{"compound": "monoclinic ordered Hg0.5Cd0.5Te", "space_group": "Cm", "system": "(30-1) surface, outermost layer HgCdTe2, subsurface HgCdTe2, from the bulk band edges", "method": "r2SCAN+rVV10", "surface electron affinity [eV]": 4.9}
{"compound": "stishovite (silicon(IV) oxide)", "space_group": "P4_2/mnm", "system": "(100) surface, 8.4 Å film", "method": "HSE06 hybrid DFT", "surface electron affinity [eV]": 3.2, "experiment": "SiO2 (amorphous): surface electron affinity = 0.9 eV (298 K)"}
{"compound": "orthorhombic AgScSnS4", "space_group": "Imma", "system": "(001) surface, outermost layer Sn2S4, subsurface Ag, from the bulk band edges", "method": "r2SCAN meta-GGA", "surface electron affinity [eV]": 5.6}
{"compound": "YWN3", "space_group": "P21/m", "system": "(10-1) surface, ending in N over Y, from the bulk band edges", "method": "HSE06 hybrid DFT", "surface electron affinity [eV]": 2.9}
{"compound": "monoclinic W4SnS10", "space_group": "Cm", "system": "2D sheet, 2 layers", "method": "r2SCAN+D3(BJ)", "remark": "doubtful", "surface electron affinity [eV]": 5.5}
{"compound": "spinel Cu2GeO4", "space_group": "I4_1/amd", "system": "(110) surface, outermost layer half a layer of Cu2O4, subsurface Ge, Cu2O4, Ge, Cu2O4, Ge and Cu2O4, from the bulk band edges", "method": "r2SCAN meta-GGA", "surface electron affinity [eV]": 5.8}
{"compound": "triclinic MgVF6", "space_group": "P-1", "system": "(101) surface, outermost layer F, subsurface 2 F, from the bulk band edges", "method": "HSE06 hybrid DFT", "surface electron affinity [eV]": 5.9}
{"compound": "rhombohedral Ho7PtI12", "space_group": "R-3", "system": "(11-20) surface, outermost layer I, subsurface I, from the bulk band edges", "method": "r2SCAN+rVV10", "remark": "4f levels left out", "surface electron affinity [eV]": 3.5}
{"compound": "monoclinic Cr(BF4)2", "space_group": "C2/c", "system": "(10-1) surface, outermost layer F, subsurface F and B, from the bulk band edges", "method": "HSE06 hybrid DFT", "surface electron affinity [eV]": 3.8}